First-principles data

Au2Cu5Rh (space group I4/mmm) was studied in r²SCAN, where its electrons per atom (filled shells, Rh 4d) equals 8.7, its band centre from the Fermi level (filled shells, Rh 4d) equals -2.20 eV, its electrons per atom (filled shells, Cu 3d) equals 9.8, its band centre from the Fermi level (filled shells, Cu 3d) equals -2.65 eV, its electrons per atom (filled shells, Au 5d) equals 9.7 and its band centre from the Fermi level (filled shells, Au 5d) equals -4.99 eV. Within r2SCAN with HSE06 band edges, a Ti vacancy defect in O5SiSrTi (space group C2/c) (remark: further charges may be stable) is found to have a transition level above valence band (+3/+2) of 1.21 eV, a transition level below conduction band (+3/+2) of 3.31 eV, a transition level above valence band (+2/+1) of 1.45 eV and a transition level below conduction band (+2/+1) of 3.07 eV. Within r2SCAN + SOC, AsMn5Rh6 (space group Immm) is found to have a spin magnetisation of 1.56 T. Within r2SCAN+rVV10, Br2Cl4K2Re (space group C2/m) is found to have a mean Bader charge (K) of 0.88 e, a mean Bader charge (Re) of 1.71 e, a mean Bader charge (Br) of -0.52 e and a mean Bader charge (Cl) of -0.60 e. Cu3FeO9Rh2Sc2 (space group P-6m2) was studied in r2SCAN+U, where its density equals 5.60 g/cm³ and its energy above competing phases equals 31 meV/atom. amorphous Si56H44 at 2.072 g/cm³ was studied in r2SCAN with HSE06's shift (remark: a learned potential made the glass; this method failed a lab check: refractive index), where its refractive index at 633 nm equals 3.311. NH4Be(NH3)F3·NH3 (space group P212121) was studied in r2SCAN+rVV10, where its field gradient Vzz (Be) equals 0.058 ×10²¹ V/m², its field gradient's asymmetry (Be) equals 0.20, its quadrupole coupling size (Be) equals 0.075 MHz and its highest NQR line (Be) equals 0.038 MHz. hexagonal GeMn3 (space group P63/mmc) was studied in PET-OMat-S (machine-learned potential), where its lowest optical phonon at the zone centre (negative if imaginary) equals 109.0 cm⁻¹. Hf3NbRu2Zn2 (space group I4mm) was studied in HSE, where its bulk modulus equals 164 GPa. Within r²SCAN, Ag2BaGe2 (space group I4/mmm) is found to have a phonon energy below which half of the resistivity at 77 K lies of 9.7 meV. Within r²SCAN, ZrFeSi2 (space group Pnma) is found to have a states at the Fermi level per eV per atom of its element (Zr 4d) of 0.30, a states at the Fermi level per eV per atom of its element (Fe 3d) of 0.35 and a states at the Fermi level per eV per atom of its element (Si 3p) of 0.048. Within r²SCAN, Fe4MnSi2V (space group R-3m) is found to have a plasma frequency of 1.94 eV, a rms Fermi velocity of 2.20 ×10⁵ m/s, a resistivity times mean free path of 31.0 ×10⁻¹⁶ Ω m², a lowest plasma frequency of 1.25 eV, a highest plasma frequency of 2.21 eV and a resistivity times mean free path along best axis of 24.8 ×10⁻¹⁶ Ω m². Within r2SCAN with HSE06 band edges, P replacing Si in low cordierite Al4Mg2O18Si5 (4a position with (x, y, z) = (0, 0, 0.25)) is found to have a transition level above valence band (+1/-1) of 5.48 eV and a transition level below conduction band (+1/-1) of 1.24 eV. Within r2SCAN+U, BaAgFeF7 (space group Cc) is found to have a volume of 14.4 Å³ per atom. Within r²SCAN, La12Rh2Ir5 (space group C2/m) is found to have a states at the Fermi level of 0.78 per eV per atom. KAg(NO3)4 (space group P21/c) was studied in r²SCAN, where its mean Bader charge (K) equals 0.91 e, its mean Bader charge (Ag) equals 1.26 e, its mean Bader charge (N) equals 0.90 e and its mean Bader charge (O) equals -0.48 e.